DFT results

## WOBr$_4$ in I4, at 300 K
r2SCAN+rVV10 results
median free path (heat carriers): 13 nm
median speed (heat carriers): 2.5 km/s
median lifetime (heat carriers): 5.9 ps

## CoSbAsO$_6$ in P$\bar{3}$1c, at 300 K
r2SCAN+U results
median free path (heat carriers): 52 nm
median speed (heat carriers): 3.5 km/s
median lifetime (heat carriers): 13 ps

## GeP in R3m, at 600 K
r2SCAN+rVV10 results
median free path (heat carriers): 73 nm
median speed (heat carriers): 2.9 km/s
median lifetime (heat carriers): 23 ps

## LaScS$_3$ in Pnma, at 300 K
r²SCAN results
median free path (heat carriers): 14 nm
median speed (heat carriers): 2.5 km/s
median lifetime (heat carriers): 5.5 ps